DFT results

Task: estimate the r²SCAN result for a neutral copper vacancy in intermetallic CaCu4Al8 in I4/mmm (under copper-rich conditions).
Answer: unrelaxed defect formation energy 1.19 eV and net magnetic moment change Δμ 0.0 μB

Q: What does r²SCAN+rVV10 give for a neutral Se vacancy in SrMo2O5(SeO3)2 in P-1 (site 2i at 0.27 0.77 0.68, Se-rich)?
A: The unrelaxed defect formation energy is 8.65 eV and the net magnetic moment change Δμ is 2 μB.

Q: What does r²SCAN+rVV10 give for a neutral sulfur vacancy in strontium tin sulfide Sr2SnS4 in Ama2 (Wyckoff position 8c at (0.05, 0.27, 0.16), S-rich limit)?
A: The unrelaxed defect formation energy is 2.75 eV and the net magnetic moment change Δμ is 0.0 μB.

Q: What does r²SCAN give for a neutral germanium vacancy in tetragonal CdCu2GeSe4 (under germanium-rich conditions)?
A: The unrelaxed defect formation energy is 3.04 eV.

Q: What does r²SCAN give for a neutral selenium vacancy in B1 ScSe (under selenium-rich conditions)?
A: The unrelaxed defect formation energy is 4.17 eV and the net magnetic moment change Δμ is 0.0 μB.

Q: What does r²SCAN give for a neutral P vacancy in InAlP2 in I-42d (P-rich)?
A: The unrelaxed defect formation energy is 4.24 eV and the net magnetic moment change Δμ is 1 μB.

Q: What does r²SCAN give for a neutral Fe vacancy in Fe3N in C2221 (site 4a at 0.16 0 0, Fe-rich)?
A: The unrelaxed defect formation energy is 1.01 eV and the net magnetic moment change Δμ is 2.9 μB.

Q: What does r²SCAN give for a neutral Ta vacancy in Sr2LaTa3O11 in Immm (site 4i at 0 0 0.14, Ta-rich)?
A: The unrelaxed defect formation energy is 20.06 eV and the net magnetic moment change Δμ is 1 μB.

Q: What does r²SCAN give for a neutral cobalt vacancy in intermetallic Zr6CoGa2 in P-62m (under cobalt-rich conditions)?
A: The unrelaxed defect formation energy is 1.65 eV and the net magnetic moment change Δμ is 0.0 μB.

Task: estimate the r²SCAN result for a neutral zinc vacancy in Zn2BaSi2O7 in Cmcm (under zinc-rich conditions).
Answer: unrelaxed defect formation energy 7.81 eV and net magnetic moment change Δμ 2 μB

Q: What does r²SCAN+rVV10 give for a neutral indium vacancy in indium selenide In4Se3 in Pnnm (4g position, fractional coordinates 0.1, 0.43, 0, In-rich chemical potential)?
A: The unrelaxed defect formation energy is 0.78 eV.

Task: estimate the r²SCAN result for a neutral iridium vacancy in vanadium iridium boride V2IrB2 in Pnnm (under iridium-rich conditions).
Answer: unrelaxed defect formation energy 3.03 eV and net magnetic moment change Δμ 0.0 μB

Q: What does r²SCAN give for a neutral Co vacancy in Co2FeGa in Fm-3m (Co-rich)?
A: The unrelaxed defect formation energy is 1.43 eV and the net magnetic moment change Δμ is 0.2 μB.

Task: estimate the r²SCAN+rVV10 result for a neutral Ta vacancy in Ta4SiTe4 in Pbam (site 4g at 0.06 0.12 0, Ta-rich).
Answer: unrelaxed defect formation energy 3.54 eV and net magnetic moment change Δμ 0.0 μB

Task: estimate the r²SCAN+rVV10 result for a neutral tellurium vacancy in rock-salt HoTe (under tellurium-rich conditions).
Answer: unrelaxed defect formation energy 4.02 eV

Q: What does r²SCAN give for a neutral O vacancy in In3GaO6 in Ia-3 (O-rich)?
A: The unrelaxed defect formation energy is 4.41 eV and the net magnetic moment change Δμ is 0.0 μB.